Formula; Space group; System; Method; Remark; Result
Li2TlSbBr6; R-3, no. 148; -; r²SCAN+rVV10; -; "electron effective mass for density of states calculations 1.7 m₀; 300 K effective density of conduction-band states NC 5.4e+19 cm^-3; ΔE to next CB 0.06 eV; mh 0.63 m₀; valence-band density-of-states effective mass 0.60 m₀; NV (300 K) 1.2e+19 cm^-3"
LaIr2Zn9; I41/amd; -; r²SCAN; -; computed electronic band gap 0.00 eV
La2TcFeSi2; P-4m2; -; r²SCAN; the magnetic order is undecided; "highest magnetic moment on any atom 2.46 μ_B; μ0M 0.18 T; magnitude of the spin polarisation of the Fermi-level density of states 34 %"
CuZn5Ga; C2/c; -; r²SCAN; -; formation energy from the elements 0.03 eV per atom
Ca4La2Bi3O2; I4/mmm, no. 139; -; r²SCAN+rVV10; -; "Bi 6p electron count per atom (filled states) 4.4; occupied Bi 6p band center relative to the Fermi level -2.72 eV; O 2p electron count per atom (filled states) 5.2; occupied O 2p band center relative to the Fermi level -5.09 eV"
orthorhombic PdS2(001)/cubic Si(110) interface, coincidence cell 2; -; -; r²SCAN+rVV10 with HSE06 band edges; -; "valence band lineup (PdS2 measured from Si) 0.214 eV; conduction band lineup (PdS2 measured from Si) 0.00436 eV"
ScRhIr2B; P4/mmm, no. 123; 193Ir Mössbauer spectroscopy; r²SCAN; -; Ir isomer shift relative to Ir metal -0.18 mm/s
Rh4Sb; I4/m, no. 87; -; r²SCAN; -; computed electronic band gap 0.00 eV